DFT results

Task: estimate the PBEsol result for C1 Cu1 N1 Te1 (space group R3m, rhombohedral).
Answer: unit cell volume (hexagonal axes, Z = 3) 273.9 Å³